Calculated properties

Formula & Space group & Functional & Remark & Result \\
\hline
La3TiP5 & P63/mcm & DFT (r2SCAN) & - & magnetic moment per formula unit 0.00 μB \\
Bi$_{2}$Pb$_{4}$Te$_{7}$ & R$\bar{3}$m & DFT (r2SCAN) & - & total magnetic moment per formula unit 0.00 μB \\
Ru5Ni5IrCo & Imm2 & DFT (r2SCAN) & another spin order may be lower & net moment per formula unit 6.67 μB \\
Ga$_{2}$GdPd$_{2}$Si & Cmmm & DFT-PBEsol & another spin order may be lower & net magnetic moment 6.99 μB per formula unit \\